* Ac2BiIrO8 (space group P-1): DFT-r2SCAN electron mass (at 25° from [11−1]) 18 m_e, electron mass (at 24° from the normal to the bc plane) 30 m_e, electron mass (at 14° from [011]) 46 m_e
* Cs2Li4BiSb (space group Pmm2): r2SCAN+rVV10 electron mass (along b) 0.21 m_e, electron mass (along c) 0.23 m_e, electron mass (along a) 0.32 m_e
* BaIn2UBr8 (space group P2/m): r2SCAN+U electron mass (at 6° from a) 9.0 m_e, electron mass (at 6° from the normal to the ab plane) 34 m_e
* Li5O6Tc (space group C2/m): DFT-r2SCAN electron mass (along b) 1.5 m_e, electron mass (at 2° from a) 1.7 m_e, electron mass (at 2° from the normal to the ab plane) 2.7 m_e